Crystal  Symmetry  Functional  Result
Na2SnTe2  Pnma  r2SCAN+rVV10  cell volume 655.2 Å³; number of atoms in the cell 20; volume per atom 32.76 Å³
Rh2CuBi  Fm-3m, no. 225  r2SCAN meta-GGA  unit-cell volume (Z = 4) 250.6 Å³
Cu6AuZn12  R-3  r2SCAN meta-GGA  unit-cell volume (hexagonal axes, 57 atoms) 749.6 Å³
Ca2AgIn  P4/mmm  HSEsol  unit-cell volume 105.6 Å³; number of atoms in the cell 4; volume per atom 26.40 Å³
Hf3GeO8  P2, no. 3  r2SCAN meta-GGA  volume of the conventional unit cell (Z = 1) 135.4 Å³; volume per atom 11.28 Å³
WC-type VN  P-6m2  LAK  volume of the unit cell 17.49 Å³; number of formula units Z 1
Bi3Se3O2  I4/mmm, no. 139  rev-vdW-DF2  cell volume 735.5 Å³; number of atoms in the cell 32; volume per atom 22.98 Å³
ZrGe2S5Te  Cm, no. 8  rVV10  unit cell volume (Z = 2) 431.0 Å³